Simulation summary

Crystal  Space group  System  Functional  Remark  Result
CoPtZn2(110)  No. 225  4.2 Å film  hybrid DFT (HSE06)  doubtful: it includes the strain energy of another functional's geometry  E_surf 0.52 J m⁻²
Au3Ge4  No. 12  -  DFT (r2SCAN)  -  bulk modulus 92 GPa